With HSE06+D3, we obtain for BaV2O5(SeO3) in #62 a unit cell volume (48 atoms) of 657.6 Å³. Calculations on Tl2HfBr2I4 in #12 with r2SCAN meta-GGA yield a unit cell volume (Z = 2) of 693.9 Å³. Calculations on Ag4GeSe2S2 in P-421m with DFT (PBEsol) yield a unit cell volume (Z = 2) of 377.8 Å³. With PBE+U, we obtain for 4H-Ba0.5Sr0.5MnO3 a unit cell volume (20 atoms) of 253.8 Å³ and a volume per atom of 12.69 Å³. Calculations on Fe2Au5As3 in Pm with r²SCAN+rVV10 yield a unit cell volume (30 atoms) of 492.0 Å³ and a volume per atom of 16.40 Å³. With DFT (PBEsol), we obtain for Mg8OsAu8Sn10 in #119 a unit cell volume (Z = 2) of 1198 Å³ and a volume per atom of 22.18 Å³. Calculations on rock-salt AgBr in #225 with DFT (PBE) yield a unit cell volume (Z = 4) of 199.9 Å³. Calculations on NaGaTe2 in #140 with r2SCAN meta-GGA yield a unit cell volume of 466.2 Å³ and a number of formula units Z of 4. Calculations on YSi3 in Pm-3m with r2SCAN meta-GGA yield a unit cell volume (Z = 1) of 70.83 Å³. Calculations on Nowotny–Juza LiZnN with r²SCANh yield a unit cell volume of 114.2 Å³, a number of formula units Z of 4 and a volume per atom of 9.520 Å³. With r²SCANh, we obtain for Rb2Sr2U2O9 in P-3m1 a unit cell volume (15 atoms) of 253.9 Å³ and a volume per atom of 16.93 Å³. Calculations on SrCdCr2O8 in #119 with r²SCAN+rVV10 yield a unit cell volume of 335.8 Å³, a number of formula units Z of 2 and a volume per atom of 13.99 Å³. Calculations on NaCaBe4As4 in Cmmm with r²SCAN+rVV10 yield a unit cell volume of 342.4 Å³, a number of formula units Z of 2 and a volume per atom of 17.12 Å³. Calculations on LaYSi2 in #38 with HSE06 hybrid DFT yield a unit cell volume of 379.3 Å³ and a number of formula units Z of 4. With PET-OMat-S (machine-learned potential), we obtain for HfMn6Sn6 in #191 a unit cell volume of 227.9 Å³ and a number of formula units Z of 1. Calculations on ScInSe2 in #166 with r²SCAN+rVV10 yield a unit cell volume (hexagonal axes) of 300.7 Å³ and a number of atoms in the cell of 12. Calculations on BeCdSn2As4 in #121 with DFT (PBEsol) yield a unit cell volume (Z = 2) of 394.3 Å³. Calculations on half-Heusler TaIrGe with rev-vdW-DF2 yield a unit cell volume of 217.1 Å³ and a number of formula units Z of 4. With DFT-LDA, we obtain for TaMoCr2C2 in #6 a unit cell volume (Z = 1) of 66.57 Å³ and a volume per atom of 11.09 Å³. Calculations on CaIrO3 in Pnma with r2SCAN meta-GGA yield a unit cell volume (20 atoms) of 228.4 Å³. Calculations on BiSc3S2Te4 in #160 with DFT-LDA yield a unit cell volume (hexagonal axes) of 795.7 Å³, a number of formula units Z of 3 and a volume per atom of 26.52 Å³. With rVV10, we obtain for C9H4BrN3S2 in #14 a unit cell volume of 977.4 Å³ and a number of atoms in the cell of 76. Calculations on CoIr2 in Immm with r2SCAN meta-GGA yield a unit cell volume of 78.96 Å³ and a number of formula units Z of 2. Calculations on Hf2PdS6 in #2 with rev-vdW-DF2 yield a unit cell volume of 182.2 Å³, a number of formula units Z of 1 and a volume per atom of 20.24 Å³. Calculations on Ca2Ir in #227 with r²SCAN+rVV10 yield a unit cell volume of 1524 Å³, a number of formula units Z of 16 and a volume per atom of 31.75 Å³. Calculations on Pd2Ni3 in #12 with PET-OMat-S (machine-learned potential) yield a unit cell volume (Z = 2) of 127.2 Å³. With r2SCAN meta-GGA, we obtain for BaZn2Al in #63 a unit cell volume (Z = 4) of 393.3 Å³ and a volume per atom of 24.58 Å³. With r2SCAN meta-GGA, we obtain for Hf2Pt3Ag in P4mm a unit cell volume (6 atoms) of 104.6 Å³. Calculations on Ta3Ir4Al2Sb3 in P-42m with r²SCAN+rVV10 yield a unit cell volume (Z = 1) of 229.6 Å³ and a volume per atom of 19.13 Å³. Calculations on Ba2Nb5O9 in #123 with DFT (PBEsol) yield a unit cell volume (16 atoms) of 209.8 Å³ and a volume per atom of 13.11 Å³. With r2SCAN meta-GGA, we obtain for Zr8C3N2 in #12 a unit cell volume (Z = 2) of 407.2 Å³. With PET-OMat-S+D3(BJ) (machine-learned potential), we obtain for TiPdGe in #216 a unit cell volume (12 atoms) of 204.5 Å³.